DFT results

r2SCAN+SOC predicts that TlScP2S6 (Fdd2) has a valence spin splitting of 10 meV and a conduction spin splitting of 5 meV.
r2SCAN+SOC predicts that InTlP2Se6 (P-1) has a valence spin splitting of 0.00 meV, a valence spin splitting coefficient α of 0.00 eV Å, a conduction spin splitting of 0.00 meV and a conduction spin splitting coefficient α of 0.00 eV Å.
r2SCAN+SOC gives C11H16O3 (C2221) a valence spin splitting of 1 meV and a conduction spin splitting of 1 meV.
r2SCAN+SOC predicts that CdBF4I (C2/m) has a valence spin splitting of 0.00 meV, a valence spin splitting coefficient α of 0.00 eV Å, a conduction spin splitting of 0.00 meV and a conduction spin splitting coefficient α of 0.00 eV Å.
r2SCAN+SOC gives Ga6CuSb7Te8Cl24 (P-1) a valence spin splitting of 0.00 meV, a valence spin splitting coefficient α of 0.00 eV Å, a conduction spin splitting of 0.00 meV and a conduction spin splitting coefficient α of 0.00 eV Å.
r2SCAN+SOC predicts that Tl2CaMgBr6 (R-3) has a valence spin splitting of 0.00 meV, a valence spin splitting coefficient α of 0.00 eV Å, a conduction spin splitting of 0.00 meV and a conduction spin splitting coefficient α of 0.00 eV Å.
r2SCAN+SOC gives C9H16O5S (P21) a valence spin splitting of 0.00 meV and a conduction spin splitting of 0.00 meV.
r2SCAN+SOC predicts that K2PtCl6-type TiRb2Cl6 has a valence spin splitting of 0.00 meV, a valence spin splitting coefficient α of 0.00 eV Å, a conduction spin splitting of 0.00 meV and a conduction spin splitting coefficient α of 0.00 eV Å.
r2SCAN+SOC gives KNa2IrCl6 (R3) a valence spin splitting of 9 meV and a conduction spin splitting of 6 meV.
r2SCAN+SOC gives 24R-SiC a valence spin splitting of 0.00 meV and a conduction spin splitting of 0.00 meV.
r2SCAN+SOC gives Sr3B2N4 (Immm) a valence spin splitting of 0.00 meV, a valence spin splitting coefficient α of 0.00 eV Å, a conduction spin splitting of 0.00 meV and a conduction spin splitting coefficient α of 0.00 eV Å.
r2SCAN+SOC gives C6H14N4 (C2/c) a valence spin splitting of 0.00 meV, a valence spin splitting coefficient α of 0.00 eV Å, a conduction spin splitting of 0.00 meV and a conduction spin splitting coefficient α of 0.00 eV Å.
r2SCAN+SOC gives ZnZrF6 (Fm-3m) a valence spin splitting of 0.00 meV, a valence spin splitting coefficient α of 0.00 eV Å, a conduction split off energy of 0.10 eV, a conduction spin splitting of 0.00 meV and a conduction spin splitting coefficient α of 0.00 eV Å.
r2SCAN+SOC predicts that C23H16 (P-1) has a valence spin splitting of 0.00 meV, a valence spin splitting coefficient α of 0.00 eV Å, a conduction spin splitting of 0.00 meV and a conduction spin splitting coefficient α of 0.00 eV Å.
r2SCAN+SOC predicts that AuCuBr4 (C2/c) has a valence spin splitting of 0.00 meV, a valence spin splitting coefficient α of 0.00 eV Å, a conduction spin splitting of 0.00 meV and a conduction spin splitting coefficient α of 0.00 eV Å.
r2SCAN+SOC gives Mg2SiTe4 (Pnma) a valence spin splitting of 0.00 meV, a valence spin splitting coefficient α of 0.00 eV Å, a conduction spin splitting of 0.00 meV and a conduction spin splitting coefficient α of 0.00 eV Å.
r2SCAN+SOC gives Cd6Sr11Sb12 (C2/m) a valence spin splitting of 0.00 meV, a valence spin splitting coefficient α of 0.00 eV Å, a conduction spin splitting of 0.00 meV and a conduction spin splitting coefficient α of 0.00 eV Å.
r2SCAN+SOC gives Cs2AsBrCl6 (Fm-3m) a valence spin splitting of 0.00 meV, a valence spin splitting coefficient α of 0.00 eV Å, a conduction spin splitting of 0.00 meV and a conduction spin splitting coefficient α of 0.00 eV Å.
r2SCAN+SOC gives half-Heusler CoVGe a valence spin splitting of 0.00 meV and a conduction spin splitting of 0.00 meV.
r2SCAN+SOC predicts that AlKPo2 (I4/mcm) has a valence spin splitting of 0.00 meV, a valence spin splitting coefficient α of 0.00 eV Å, a conduction spin splitting of 0.00 meV and a conduction spin splitting coefficient α of 0.00 eV Å.
r2SCAN+SOC predicts that CuAc2P2O (C2/m) has a valence spin splitting of 0.00 meV, a valence spin splitting coefficient α of 0.00 eV Å, a conduction spin splitting of 0.00 meV and a conduction spin splitting coefficient α of 0.00 eV Å.
r2SCAN+SOC gives TlScGa2Br6 (R3) a valence spin splitting of 0.00 meV, a valence spin splitting coefficient α of 0.11 eV Å, a conduction spin splitting of 21 meV and a conduction spin splitting coefficient α of 0.21 eV Å.
r2SCAN+SOC predicts that C12H16BrFN2Pd (P-1) has a valence spin splitting of 0.00 meV, a valence spin splitting coefficient α of 0.00 eV Å, a conduction spin splitting of 0.00 meV and a conduction spin splitting coefficient α of 0.00 eV Å.
r2SCAN+SOC gives TiLaSbO6 (P312) a valence spin splitting of 13 meV and a conduction spin splitting of 0.00 meV.